Computed values

Within r2SCAN+rVV10, K2CdO2 [I4/mmm] is found to have a cell volume of 206.6 Å³ and a number of atoms in the cell of 10.
Zn₂Sn₃O₈ [C2/m, monoclinic] was studied in r²SCAN, where its volume of the unit cell (26 atoms) equals 321.1 Å³.